DFT results

compound & symmetry & system & functional & remark & result \\
\hline
SrLaBiZrO6 & #146 & - & SevenNet-l3i5 (machine-learned potential) & - & elastic modulus C44 33.27 GPa; highest Γ-point phonon frequency of the simulation cell 591.3 cm^-1; energy relative to the composition-weighted average of SrBi2ZrO6 and SrLa2ZrO6 in their R3 forms -7.726 meV per atom; Poisson's ratio from the Hill-averaged bulk and shear moduli 0.306; aggregate compressional wave velocity VP 4.478 km s⁻¹; transverse elastic wave velocity in the polycrystal 2.368 km s⁻¹ \\
Ni5Rh4Cu & C2/m & - & r2SCAN & - & magnetic moment 0.77 μB/atom \\
Bi3CoO7 & #40 & - & r²SCAN+U & - & maximum phonon frequency 606 cm^-1; mean phonon frequency 306 cm^-1; Debye temp. (from avg. phonon frequency) 586 K; largest gap in the vibrational density of states (VDOS) 0 cm^-1; zero-point energy (ZPE) 56.8 meV per atom; specific heat at constant volume at 298 K 0.279 kJ/(kg K) \\
KNa2InF6 & R3 & - & r2SCAN & - & K 3p orbital occupancy per atom 6.0; barycentre of the filled part of the K 3p band referenced to the valence band edge Ev -8.96 eV; In 5s orbital occupancy per atom 0.4; barycentre of the filled part of the In 5s band referenced to the valence band edge Ev -3.36 eV; In 5p orbital occupancy per atom 0.5; barycentre of the filled part of the In 5p band referenced to the valence band edge Ev -1.85 eV \\
Y4CoAg & #216 & - & r2SCAN & - & Im ε_inter at ħω = 0.5 eV 62; Im ε_inter at ħω = 0.75 eV 38; Im ε_inter at ħω = 1 eV 37; Im ε_inter at ħω = 1.25 eV 33; Im ε_inter at ħω = 1.5 eV 27; Im ε_inter at ħω = 2 eV 22 \\
BaZrO3(100)/Sr3As4(110) junction & - & - & r²SCAN+rVV10 & - & work of separation 0.957 J/m2; smallest cross-interface atomic separation 2.54 angstrom; interfacial dipole energy -0.647 eV \\
Ba2Mg2CuP3 & #194 & - & r2SCAN & - & abs(CQ) for Mg 1.25 MHz; highest zero-field quadrupole resonance frequency of the Mg nuclei 0.374 MHz; Cu-site Vzz 11.4 ×10²¹ V/m²; asymmetry parameter of the electric field gradient at Cu 0.00; abs(CQ) for Cu 60.6 MHz; highest zero-field quadrupole resonance frequency of the Cu nuclei 30.3 MHz \\
SmCrTeO6 & #163 & - & r²SCAN+U & - & one-dimensional r.m.s. amplitude of vibration of samarium atoms at 298 K 0.071 angstrom; one-dimensional r.m.s. amplitude of vibration of chromium atoms at 298 K 0.061 angstrom; one-dimensional r.m.s. amplitude of vibration of tellurium atoms at 298 K 0.056 angstrom; one-dimensional r.m.s. amplitude of vibration of oxygen atoms at 298 K 0.079 angstrom \\
Rb5CuSbAs & R3m & - & HSE06 & without LO-TO splitting & highest-frequency Γ mode without LO–TO splitting 250 cm^-1 \\
NdBi2O4Cl & P4/mmm & - & r²SCAN shifted to the HSE06 gap & - & refractive index in the long-wavelength limit 2.23; high-frequency relative permittivity 4.96; refractive index at a wavelength of 589 nm 2.32; optical birefringence (λ → ∞) 0.106; birefringence at 589 nm 0.105; energy at which direct absorption first reaches 1 per micrometre 2.89 eV \\
CdIn2GeN4 & #121 & - & r2SCAN & - & ΔEf -0.09 eV per atom \\
YI3 & #148 & - & r²SCAN+rVV10 & - & Y 4d orbital occupancy per atom 1.8; I 5p orbital occupancy per atom 5.3; barycentre of the filled part of the I 5p band referenced to the valence band edge Ev -1.41 eV \\
Si3Ge4 & #12 & under 1 GPa & Tersoff (force field) & - & atomic volume 21.2 A^3/atom \\
SrRhSi3 & #107 & - & r2SCAN & - & reflection dip wavelength λ_dip 480 nm; reflectivity at the dip 42 % \\
Bi2B9S9 & #164 & - & r²SCAN+rVV10 & - & atomic volume 17.3 A^3/atom \\
Th6As2P3S & C2/m & - & r²SCAN+rVV10 & - & average Bader volume per Th atom 23.1 Å^3; average Bader volume per As atom 29.6 Å^3; average Bader volume per P atom 27.1 Å^3; average Bader volume per S atom 26.0 Å^3 \\
Na2PdC2 & P-3m1 & - & r2SCAN & - & first moment of the normalized sodium partial phonon density of states 155 cm^-1; first moment of the normalized palladium partial phonon density of states 130 cm^-1; first moment of the normalized carbon partial phonon density of states 620 cm^-1 \\
YNpCl6 & #5 & - & r²SCAN+rVV10 & - & electron effective mass m* 23.00 m0 \\
Rb5ICl4 & C2/m & - & r²SCAN+rVV10 & - & electron effective mass m* 0.42 m0 \\
LaPuO5 & C2/c & - & r²SCAN+U & - & magnetic moment 0.00 μB/atom \\
TaFeAs & #62 & - & r2SCAN & - & calculated fundamental gap including spin–orbit effects 0.00 eV \\
LaPtAl5 & #123 & - & r2SCAN & - & maximum ρλ over the transport axes 24.9 ×10⁻¹⁶ Ω m² \\
In3W2Se7(10-12) surface & #174 & - & r²SCAN+rVV10 & may be polar & surface energy 0.81 J/m2 \\
SrSnS2 & #8 & - & PBEsol & - & ΔEf -1.35 eV per atom \\